Simulation summary

- CsHgBr3 [P3121]: DFT (r2SCAN) powder d 0.01 pm/V, largest d with pump and harmonic polarised alike 0.01 pm/V, Miller ratio 0.000 pm/V
- KSi2BO6 [P212121]: DFT (r2SCAN) powder d 0.12 pm/V, largest d with pump and harmonic polarised alike 0.17 pm/V, Miller ratio 0.040 pm/V
- AsOF3 (arsenic oxide trifluoride) [P1, No. 1]: DFT (r2SCAN) powder d 1.29 pm/V, largest d with pump and harmonic polarised alike 3.06 pm/V, Miller ratio 0.566 pm/V
- ordered MoSe0.5S1.5 [P-6m2, No. 187]: DFT (r2SCAN) powder d 2.34 pm/V, largest d with pump and harmonic polarised alike 3.39 pm/V, Miller ratio 0.002 pm/V
- K2Se3 (dipotassium triselenide) [Cmc21, No. 36]: DFT (r2SCAN) powder d 227 pm/V, largest d with pump and harmonic polarised alike 380 pm/V, Miller ratio 2.102 pm/V
- LuP3O9 (lutetium metaphosphate) [Cc, No. 9]: DFT (r2SCAN) powder d 0.44 pm/V, largest d with pump and harmonic polarised alike 0.72 pm/V, Miller ratio 0.137 pm/V
- half-Heusler lithium zinc arsenide: DFT (r2SCAN) powder d 93.7 pm/V, largest d with pump and harmonic polarised alike 128 pm/V, refractive index 3.198, Miller ratio 0.119 pm/V
- half-Heusler LaPdBi: DFT (r2SCAN) powder d 458 pm/V, largest d with pump and harmonic polarised alike 626 pm/V, refractive index 4.349, Miller ratio 0.080 pm/V
- ordered CdGeAs0.5P1.5 [C2, No. 5]: DFT (r2SCAN) powder d 135 pm/V, largest d with pump and harmonic polarised alike 186 pm/V, Miller ratio 0.115 pm/V
- ordered Mg0.5Zn0.5S [Cm, No. 8]: DFT (r2SCAN) powder d 2.28 pm/V, largest d with pump and harmonic polarised alike 4.49 pm/V, Miller ratio 0.052 pm/V